At the the study of adsorption in BEEF-vdW (on RPBE's structures) level, a (11-21)-oriented surface of B6 Mo1 Ti2 [P6/mmm] (slab: large) shows a BEEF-vdW ensemble uncertainty in the Cl adsorption energy of 0.13 eV, a BEEF-vdW uncertainty in the adsorption energy of OH of 0.20 eV and a BEEF-vdW ensemble uncertainty in the adsorption energy difference between Cl and OH of 0.12 eV.